Ru3IrGa4 (Pmmm) by DFT-r2SCAN -> DOS spin polarization at E$_{F}$ -15 %
RbCeCuCl6 (P-1) by r²SCAN+rVV10 -> DOS spin polarization at E$_{F}$ 100 %